DFT results

Task: estimate the r2SCAN result for orthorhombic RhHfP [Pnma].
Answer: states at the Fermi level 0.065 per eV per atom